DFT results

When orthorhombic GaSI [No. 29] is calculated with r²SCAN+rVV10, the E_above_hull is 0.0 meV/atom, the cohesive energy is 3.23 eV per atom, the calculated density is 4.18 g cm⁻³ and the DFT+SOC formation energy is -0.704 eV per atom. Experiment gives GaSI (phase not stated) a density of 3.74 g/cm³.

We ran r²SCAN on orthorhombic NiGeAs [No. 31] and found that its G-modulus is 74.4 GPa, its Young's modulus is 185 GPa, its Poisson ratio is 0.25, its calculated density is 7.30 g cm⁻³, its modulus of hydrostatic compression is 118 GPa and its Ranganathan–Ostoja-Starzewski anisotropy index is 1.4.

When orthorhombic LuMnInSe3 [No. 63] is calculated with r²SCAN+rVV10, the total magnetic moment per atom is 0.00 μB/atom.

When V12RhGe3 [Pmmm] is calculated with r²SCAN, the worst-axis ρ0λ is 20.0 ×10⁻¹⁶ Ω m².

We ran GGA-PBEsol on half-Heusler TiPtGe and found that its effective mass of electrons is 0.54 m0.

We ran r²SCAN+rVV10 on monoclinic Na2Pb3ThTe6 [No. 12] and found that its distance between the nearest thorium and tellurium atoms is 3.13 Å, its distance between the nearest lead and tellurium atoms is 3.19 Å and its distance between the nearest sodium and tellurium atoms is 3.22 Å.

We ran r²SCAN+U+rVV10 on triclinic CsRbCo2Cl8 [No. 2] and found that its theoretical bandgap energy is 1.52 eV.

When orthorhombic WCrMo [No. 42] is calculated with HSEsol+SOC, the density of states within about 0.4 eV of the Fermi energy is 0.426 states/eV per atom and the energy relative to the composition-weighted average of WCr2 and WMo2 in their I4/mmm forms is 33.58 meV/atom.

When rock-salt SrSe [Fm-3m] (at 300 K) is calculated with r²SCAN+rVV10, the 3rd-order/2nd-order force ratio in percent for thermal displacements with classical statistics is 17, the percent of heat-carrying phonon scattering due to four-phonon processes is 20 and the wave-like tunneling share of κL in percent is 0.00.

We ran HSE06+BSE on rhombohedral SiCl3 [No. 148] (remark: doubtful: the k-points may have missed a band edge, or a crossing of bands) and found that its ground-state direct-exciton binding energy is 2.051 eV.

When orthorhombic Ba2CaAlSn2 [No. 72] is calculated with r²SCAN, the 5p orbital population per Sn atom (occupied states) is 3.9 and the tin 5p band centre (filled states only, Fermi level at zero) is -2.08 eV.

When Mo in place of Ti at the interface of TiSi(010) on Si(110) (1.59×10¹⁴ per cm²) is calculated with r²SCAN (remark: an idealized interface; this method failed its lab check), the n-type SBH modulation by the interfacial dopant, relative to the undoped contact is -0.01 eV.